Calculated properties

Within PBEsol, ordered Cs0.5K0.5Na0.75Li0.25Te (Fmm2) is found to have a volume of the unit cell of 1716 Å³ and a number of atoms in the cell of 48.
BiPdEr (F-43m) was studied in rev-vdW-DF2, where its volume of the unit cell (Z = 4) equals 292.7 Å³.
Within PBEsol, Na4Fr4TeSe3 (I4mm) is found to have a volume of the unit cell of 846.9 Å³ and a number of formula units Z of 2.
Within r2SCAN, Rh3Y5 (P4/ncc) is found to have a volume of the unit cell of 756.8 Å³ and a number of atoms in the cell of 32.
Within HSE06, Bi16HfO40S7 (P1) is found to have a volume of the unit cell of 973.4 Å³, a number of formula units Z of 1 and a volume per atom of 15.21 Å³.
Within r2SCAN, ZrAg3KSe3S (R3m) is found to have a volume of the unit cell (hexagonal axes, Z = 3) of 783.4 Å³.
Within MEAM (force field), TiAl (P-6m2) is found to have a volume of the unit cell (2 atoms) of 33.53 Å³.
3C-SiC (F-43m) was studied in SCAN, where its volume of the unit cell (8 atoms) equals 82.42 Å³.
ordered Mg0.4Zn0.6O (R3m) was studied in PET-MAD-S 1.6 (machine-learned potential), where its volume of the unit cell (hexagonal axes) equals 354.5 Å³ and its number of atoms in the cell equals 30.
Within r2SCAN, half-Heusler IrHfAs is found to have a volume of the unit cell (12 atoms) of 226.8 Å³.
Rh3ZrB2 (P6/mmm) was studied in SevenNet-l3i5 (machine-learned potential), where its volume of the unit cell equals 77.18 Å³ and its number of formula units Z equals 1.
Within rVV10, InBi3Sb2Te9 (Cm) is found to have a volume of the unit cell (Z = 2) of 1047 Å³.
defect chalcopyrite Al2ZnSe4 was studied in PBEsol, where its volume of the unit cell (Z = 2) equals 330.0 Å³.
Ga2Au8Ge (C2/m) was studied in r2SCAN, where its volume of the unit cell (Z = 2) equals 398.2 Å³.
Within r2SCAN, fcc In is found to have a volume of the unit cell (4 atoms) of 104.3 Å³.
TiLa2MgO6 (P4/mmm) was studied in PBEsol, where its volume of the unit cell (10 atoms) equals 118.5 Å³.